{"formula": "wurtzite MgTe", "xc": "DFT (r2SCAN)", "unit cell volume (Z = 2) [Å³]": 135.3, "volume per atom [Å³]": 33.83}